Simulation summary

- K2Al(SO4)F3 in Pbcn: r²SCAN highest phonon frequency 1279 cm-1, highest longitudinal phonon frequency at gamma 1279 cm-1, mean phonon frequency 402 cm-1, Debye temperature of the mean phonon frequency 771 K, widest phonon gap 253 cm-1, zero point energy 74.7 meV/atom
- Ta5AuS in F-43m: r²SCAN highest phonon frequency 341 cm-1, mean phonon frequency 155 cm-1, Debye temperature of the mean phonon frequency 297 K, widest phonon gap 66 cm-1, zero point energy 28.8 meV/atom, isochoric specific heat at 298 K 0.146 J/(g K)
- Ti2Ni2AlSb in I-42d: r²SCAN highest phonon frequency 360 cm-1, mean phonon frequency 225 cm-1, Debye temperature of the mean phonon frequency 431 K, widest phonon gap 0 cm-1, zero point energy 41.8 meV/atom, isochoric specific heat at 298 K 0.372 J/(g K)
- Rb2KH3 in Immm: r2SCAN+rVV10 highest phonon frequency 789 cm-1, highest longitudinal phonon frequency at gamma 789 cm-1, mean phonon frequency 333 cm-1, Debye temperature of the mean phonon frequency 639 K, widest phonon gap 302 cm-1, zero point energy 61.9 meV/atom
- YMgO(BO3) in Pnma: r²SCAN highest phonon frequency 1376 cm-1, highest longitudinal phonon frequency at gamma 1376 cm-1, mean phonon frequency 465 cm-1, Debye temperature of the mean phonon frequency 893 K, widest phonon gap 254 cm-1, zero point energy 86.6 meV/atom
- CrB-type YGe in Cmcm: r²SCAN highest phonon frequency 215 cm-1, mean phonon frequency 148 cm-1, Debye temperature of the mean phonon frequency 284 K, widest phonon gap 0 cm-1, zero point energy 27.5 meV/atom, isochoric specific heat at 298 K 0.295 J/(g K)
- CaMg2SbN in P4/mmm: r²SCAN highest phonon frequency 530 cm-1, highest longitudinal phonon frequency at gamma 488 cm-1, mean phonon frequency 234 cm-1, Debye temperature of the mean phonon frequency 449 K, widest phonon gap 0 cm-1, zero point energy 43.5 meV/atom
- CrH2 in I4/mmm: r²SCAN highest phonon frequency 1284 cm-1, mean phonon frequency 758 cm-1, Debye temperature of the mean phonon frequency 1454 K, widest phonon gap 288 cm-1, zero point energy 140.9 meV/atom, isochoric specific heat at 298 K 0.594 J/(g K)
- double perovskite Ba2MnWO6 in Fm-3m: r2SCAN+U highest phonon frequency 815 cm-1, mean phonon frequency 293 cm-1, Debye temperature of the mean phonon frequency 562 K, widest phonon gap 96 cm-1, zero point energy 54.5 meV/atom, isochoric specific heat at 298 K 0.336 J/(g K)
- KInBr3 in P-3: r2SCAN+rVV10 highest phonon frequency 243 cm-1, mean phonon frequency 98 cm-1, Debye temperature of the mean phonon frequency 188 K, widest phonon gap 27 cm-1, zero point energy 18.3 meV/atom, isochoric specific heat at 298 K 0.309 J/(g K)
- MoSi2-type Zr2Pd in I4/mmm: r²SCAN highest phonon frequency 229 cm-1, mean phonon frequency 132 cm-1, Debye temperature of the mean phonon frequency 254 K, widest phonon gap 0 cm-1, zero point energy 24.6 meV/atom, isochoric specific heat at 298 K 0.249 J/(g K)
- CsPaOS2 in P21/m: r2SCAN+rVV10 highest phonon frequency 839 cm-1, highest longitudinal phonon frequency at gamma 837 cm-1, mean phonon frequency 192 cm-1, Debye temperature of the mean phonon frequency 369 K, widest phonon gap 434 cm-1, zero point energy 35.8 meV/atom
- K2PtI6 in P4/mnc: r2SCAN+rVV10 (remark: has imaginary modes) highest phonon frequency 181 cm-1, highest longitudinal phonon frequency at gamma 181 cm-1
- VMoO5 in Cm: r2SCAN+U highest phonon frequency 1000 cm-1, highest longitudinal phonon frequency at gamma 998 cm-1, mean phonon frequency 405 cm-1, Debye temperature of the mean phonon frequency 776 K, widest phonon gap 69 cm-1, zero point energy 75.2 meV/atom
- K3Cu(CN)4 in R3c: r²SCAN highest phonon frequency 2145 cm-1, mean phonon frequency 415 cm-1, Debye temperature of the mean phonon frequency 796 K, widest phonon gap 1698 cm-1, zero point energy 77.2 meV/atom, isochoric specific heat at 298 K 0.845 J/(g K)
- CrNbO4 in C2/m: r2SCAN+U highest phonon frequency 985 cm-1, highest longitudinal phonon frequency at gamma 979 cm-1, mean phonon frequency 406 cm-1, Debye temperature of the mean phonon frequency 779 K, widest phonon gap 0 cm-1, zero point energy 75.5 meV/atom